First-principles data

HSE06+D3 run on Rb2CO3 (P21/c) finished: conventional cell volume (Z = 4) = 413.3 Å³
r²SCAN run on TiTaN (P-3m1, No. 164) finished: cell volume (6 atoms) = 77.04 Å³